At the r2SCAN+rVV10 level, a-Al-Mg-P-Si-O (cation ratio Al:Mg:P:Si = 61:17:14:8) (remark: a learned potential made the glass) shows a vibrational specific heat (harmonic, T = 100 K) of 0.247 J/(g K), a vibrational specific heat (harmonic, T = 150 K) of 0.417 J/(g K), a vibrational specific heat (harmonic, T = 200 K) of 0.564 J/(g K), a vibrational specific heat (harmonic, T = 250 K) of 0.685 J/(g K), a vibrational specific heat (harmonic, T = 300 K) of 0.782 J/(g K) and a vibrational specific heat (harmonic, T = 400 K) of 0.919 J/(g K).
At the r2SCAN+rVV10 level, amorphous Ga30As6Te64 (remark: a learned potential made the glass) shows a vibrational specific heat (harmonic, T = 500 K) of 0.230 J/(g K) and a vibrational specific heat (harmonic, T = 600 K) of 0.231 J/(g K).
According to r2SCAN+rVV10, a-Zr-Al-O (cation ratio Zr:Al = 63:37) (remark: a learned potential made the glass) has a vibrational specific heat (harmonic, T = 500 K) of 0.636 J/(g K) and a vibrational specific heat (harmonic, T = 600 K) of 0.661 J/(g K).
According to r2SCAN+rVV10, a-IGTO (In:Sn:Ga = 41:36:23) (remark: a learned potential made the glass) has a vibrational specific heat (harmonic, T = 500 K) of 0.452 J/(g K) and a vibrational specific heat (harmonic, T = 600 K) of 0.467 J/(g K).